Simulation summary

Calculations on Ni3Cu2Al (P4mm) with DFT (r2SCAN) yield a unit cell volume (Z = 2) of 133.6 Å³ and a volume per atom of 11.13 Å³.

With SCAN+rVV10, we obtain for PdIn (P63/mmc) a unit cell volume (4 atoms) of 79.42 Å³.

Calculations on L12 Pt3Ag with BLYP yield a unit cell volume (Z = 1) of 68.17 Å³.

With MACE-MPA-0 (machine-learned potential), we obtain for Sc6O5 (C2/m) a volume of the conventional unit cell (Z = 2) of 275.7 Å³ and a volume per atom of 12.53 Å³.

Calculations on orthorhombic digallium triselenide with r2SCAN+rVV10 yield a unit cell volume (10 atoms) of 246.5 Å³.

Calculations on Y5Pt4 (C2/m) with DFT (PBEsol) yield a cell volume of 418.8 Å³, a number of atoms in the cell of 18 and a volume per atom of 23.27 Å³.

With PBE0-1/3+SOC, we obtain for FrBiBr6 (R-3) a unit cell volume (hexagonal axes, Z = 3) of 966.5 Å³ and a volume per atom of 40.27 Å³.

With PET-OMat-S (machine-learned potential), we obtain for AgNiCu2Al4 (Pmmm) a volume of the unit cell (8 atoms) of 110.1 Å³.

With r2SCAN+rVV10, we obtain for PdSeS (P212121) a volume of the conventional unit cell of 246.7 Å³ and a number of formula units Z of 4.

With DFT (PBE), we obtain for ScAl3N4 (Pm-3m) a unit cell volume of 74.93 Å³, a number of formula units Z of 1 and a volume per atom of 9.367 Å³.

Calculations on AgNbN2 (R-3m) with DFT (r2SCAN) yield a unit cell volume (hexagonal axes, 12 atoms) of 151.1 Å³.

Calculations on BaRhCoP2 (I-4m2) with WC yield a unit-cell volume of 183.7 Å³ and a number of atoms in the cell of 10.